DFT results

* KAlSe₂ (C2/c, no. 15): HSEsol formation energy from the elements -1.3 eV atom⁻¹
* SrZn₂P₂ (P3̄m1, no. 164): PET-OMat-S (machine-learned potential) formation energy from the elements -0.7 eV atom⁻¹
* ZrRhP (Pnma, no. 62): r2SCAN formation energy from the elements -1.4 eV atom⁻¹
* ordered Ba₀.₅Sr₀.₅Ga (Amm2, no. 38): r2SCAN formation energy from the elements -0.4 eV atom⁻¹
* Sr4HgO5 (C2): r2SCAN formation energy from the elements -2.5 eV atom⁻¹
* VTiC (R3m, no. 160): PET-MAD-S 1.6 (machine-learned potential) formation energy from the elements -0.7 eV atom⁻¹
* PbNb₂CCl₂ (P3̄m1, no. 164): PBEsol formation energy from the elements -0.9 eV atom⁻¹
* PbSO4 (I-42m): r2SCAN formation energy from the elements -1.6 eV atom⁻¹ [observed: PbSO4 (anglesite, Pnma): formation enthalpy = -919.94 kJ/mol (298 K)]